Calculated properties

According to band alignment in G0W0 (on r2SCAN's bands), the (111) surface of Cs2NaTlF6 (space group Fm-3m) has a surface quasiparticle ionisation energy (IE) from G_0W_0 of 8.74 eV and a surface one-shot GW electron affinity at the most stable facet of 1.55 eV.